With r²SCAN+U, we obtain for MnSn(PO4)2 (P2_1/m) (temperature: 300 K) a lattice thermal conductivity (κl) along [100] of 5.6 W/(m K), a phonon thermal conductivity along b of 5.7 W/(m K) and a lattice thermal conductivity κl in the c direction of 4.5 W/(m K).

With r2SCAN, we obtain for MnPd4Pt4 (I4/mmm) an imaginary part of the dielectric constant due to interband transitions at 3 eV of 16 and an imaginary part of the dielectric constant due to interband transitions at 5 eV of 4.7.

Calculations on a neutral Rh-site vacancy in CaYRhPd (F-43m) (under rhodium-rich conditions) with r2SCAN yield a formation energy of the unrelaxed defect of 1.36 eV and a change in total magnetic moment of 0.0 Bohr magnetons.

Calculations on ordered Mg0.25Cd0.75O (P-43m) (uniaxial strain ∥ [110]: +1.5%) with PBEsol (remark: without LO-TO splitting) yield a highest Γ-point phonon frequency of 489 1/cm.

Calculations on ZrSe2 (R-3m) (ε_biax = +0.75% in the (0001) plane) with optB88-vdW yield a calculated energy band gap of 0.3 eV. Experiment gives unstrained ZrSe2 (phase not stated) a band gap of 1.2 eV (single crystal, 298 K, indirect, E perpendicular to c, optical transmission).

Calculations on W8Pt (I4/mmm) with SCAN+rVV10 (remark: doubtful: it includes the strain energy of another functional's geometry) yield a formation energy per atom of 0.1 eV/atom.

With r2SCAN, we obtain for Y2NiPd3Ge4 (P-4m2) a reflectance (λ = 450 nm) of 44 %, a reflectance (λ = 550 nm) of 46 %, a reflectance (λ = 633 nm) of 58 % and a reflectance (λ = 650 nm) of 61 %.

With r2SCAN, we obtain for Ca3Ag2Ga2 (Pbcm) an average Ca Bader charge of 1.35 e, an average Ag Bader charge of -0.99 e and an average Ga Bader charge of -1.03 e.

Calculations on RbPuSn2Br8 (P-1) with r²SCAN+U yield a Rb 4p PDOS per atom integrated over occupied states of 6.0, a VBM-referenced center of mass of the occupied Rb 4p partial DOS of -9.82 eV, a Pu 6d PDOS per atom integrated over occupied states of 1.8, a Pu 5f PDOS per atom integrated over occupied states of 5.2, a VBM-referenced center of mass of the occupied Pu 5f partial DOS of -0.69 eV and a Sn 5s PDOS per atom integrated over occupied states of 1.9.

With r²SCAN+rVV10, we obtain for CuGaS2 (110) covered by GdAlO3 (100) a work of separation of 1.40 J m-2, a minimum interfacial distance of 1.90 Å and an interfacial dipole shift of -1.11 eV.

With r2SCAN, we obtain for Zr4InGaC2 (P-6m2) (remark: metallic, and in good metals electrons carry most of the heat) a B/G ratio of 1.44, a longitudinal sound velocity of 6.14 km s⁻¹, a transverse elastic wave velocity vt of 3.69 km s⁻¹, an average acoustic velocity of 4.08 km s⁻¹, a θD of 466 K and a minimum lattice contribution to the thermal conductivity of 1.1 W/(m K).

Calculations on PtGeIrAsS2 (Pc) (carriers: electrons) with HSE06 yield a minimum vertical separation between the two lowest conduction bands near the CBM (HSE06, up to 5 eV) of 0.06 eV.

Calculations on Sr2Cu3AgTe4 (C222) with PET-OMat-S (machine-learned potential) yield a volume per atom of 26 Å3/atom.

With r2SCAN, we obtain for YPt2Zn2 (P2_1/m) a hyperbolic bandwidth of 0.00 eV and an average interband dielectric loss factor ε″ over the 800–2500 nm band of 40.

With r2SCAN, we obtain for FeBe5 (F-43m) an electronic density of states at the Fermi level N(EF) of 0.33 per eV per atom.

Calculations on Ti3Te2Se2 (C2/m) with HSE06 yield a calculated energy band gap of 0.0 eV.

Calculations on Mn3Fe2Sn(PO4)6 (P1) with r²SCAN+U yield a saturation magnetic polarisation Js of 0.13 T.

Calculations on Pd7Ga3 (C2/m) with r2SCAN yield a superconducting transition temperature for μ* = 0.10 of 0.00 K and a superconducting transition temperature for μ* = 0.16 of 0.00 K.

Calculations on hole self-trapping in Sr2MgH6 (P-3m1) with r2SCAN (remark: no self-trapped carrier was found) yield a self-trapping energy of 0.00 eV.

Calculations on Ba2YAmO6 (Fm-3m) with r2SCAN yield a net spin moment of 0.0 Bohr magnetons per atom.

With r²SCAN+rVV10, we obtain for S (P3_221) an energy offset between the first and second valence bands of 0.25 eV.

With r²SCAN+U, we obtain for SrPb2Zn3W2O12 (I4_1/acd) a formation energy per atom of -2.1 eV/atom.

With HSE06, we obtain for a Mg atom occupying a Zn lattice site (site 6 of 6) in CuZn3InS5 (P1) (substituted fraction x = 1/12) a calculated widest band gap in the vicinity of the Fermi level of 2.217 eV and a calculated energy of the lowest unoccupied state relative to the highest occupied state of 2.217 eV.

With r2SCAN, we obtain for Pd3Ge (I4/mcm) a density ρ of 10.9 g/cc.

With r2SCAN, we obtain for CoAl5 (Pmma) a ħω_p of 5.31 eV, a root-mean-square Fermi velocity of 7.84 ×10⁵ m/s, a ρ0λ product of 14.4 ×10⁻¹⁶ Ω m², an ωp,min of 4.31 eV, a maximum plasma energy ħω_p of 6.13 eV and a ρ0λ along the best axis of 11.2 ×10⁻¹⁶ Ω m².

Calculations on an Al atom occupying a Ge lattice site paired with a N atom occupying an O lattice site in alpha-quartz GeO2 (P3_121) with PBE0 yield a (0/+) charge transition level above the VBM of 2.63 eV, a (-/0) charge transition level above the VBM of 3.35 eV and a (2-/-) charge transition level above the VBM of 4.81 eV.

With r²SCAN+rVV10, we obtain for BiInS2 (C2/c) an imaginary part of the dielectric constant due to interband transitions at 3 eV of 11 and an imaginary part of the dielectric constant due to interband transitions at 5 eV of 7.5.

Calculations on hole-type charge carriers in KTmS2 (R-3m) with r²SCAN with spin–orbit coupling yield a peak relaxation-time-normalized power factor at 300 K with S at least 100 μV K⁻¹ in absolute value of 8.2 ×10¹⁰ W/(m K² s).

With HSE06+BSE, we obtain for C4Cl3CoO4Si (R3) (-1.5% uniaxial strain along [11-20]) an EX (lowest bright state) of 3.108 eV and a BSE refractive index at 589 nm of 1.795.

Calculations on FeCo6Ga5 (Cmmm) with r2SCAN yield a net spin moment of 0.0 Bohr magnetons per atom.

With r2SCAN, we obtain for CrCl3 (C2/m) a formation energy per atom of -1.5 eV/atom. Measurements on it find a formation enthalpy of -570.3 kJ/mol (monoclinic, 298 K).

With r2SCAN, we obtain for Rb2KTlF4 (P2/m) a nearest-neighbour K–F distance of 2.71 Å, a nearest-neighbour Tl–F distance of 2.76 Å and a nearest-neighbour Rb–F distance of 2.77 Å.